Computed values

With GFN1-xTB (tight binding), we obtain for Ga4NPAs2 [Pmm2] an energy per atom referenced to the P-4m2 atomic arrangement of 18.33 meV per atom.